AgMo6Se6 (space group C2/m) by r2SCAN+rVV10 → real part of the relative permittivity at 633 nm 19, ε″(633 nm) 8.2
ordered Ta$_{0.5}$Nb$_{0.5}$B (space group Amm2) by DFT-r2SCAN → real part of the relative permittivity at 633 nm -0.40, ε″(633 nm) 22